First-principles data

InYTe2 (Cccm) was studied in DFT (PBEsol), where its cell volume per atom equals 29.0 Å³ per atom. amorphous GeTeSe (atomic ratio Ge:Te:Se = 50:39:11) was studied in r2SCAN+rVV10 (remark: a learned potential made the glass), where its density equals 5.417 g/cm^3, its Young's modulus E equals 32.188 GPa, its mean number of nearest neighbours equals 3.003, its average distance between bonded atoms equals 2.663 Å and its formation energy per atom equals 0.025 eV atom⁻¹. Within r2SCAN+rVV10, LaSn₂Bi₂ intermetallic (Cmcm, No. 63) is found to have an interband ε_2 at 3 eV of 14 and an interband ε_2 at 5 eV of 5.3. Within DFT (r2SCAN), CaGa₂As₂ (calcium gallium arsenide) (R3̄m, No. 166) (for T = 300 K) is found to have a κ_lat of 8.1 W/(m K), an isotopically pure lattice thermal conductivity of 8.1 W/(m K), a lattice contribution to the thermal conductivity with 100 nm grains of 5.5 W/(m K), a lattice component of thermal diffusivity of 4.7 mm²/s, a C_V of 1.71 MJ/(m³ K) and a specific-heat-weighted anharmonic phonon linewidth in percent of frequency of 1.0.